{"compound": "orthorhombic W3MoSi2", "space_group": "Fmm2, #42", "method": "r²SCAN", "unit-cell volume (24 atoms) [Å³]": 346.6}
{"compound": "RbClO3", "space_group": "R3m", "method": "HSEsol", "cell volume (hexagonal axes, Z = 3) [Å³]": 256.8}
{"compound": "Sc3LaO6", "space_group": "R3", "method": "RPBE", "cell volume V (hexagonal axes) [Å³]": 398.9, "number of atoms in the cell": 30}
{"compound": "rhombohedral MgCdTi2O6", "space_group": "R3, #146", "method": "PBE", "unit cell volume (hexagonal axes, 30 atoms) [Å³]": 336.3}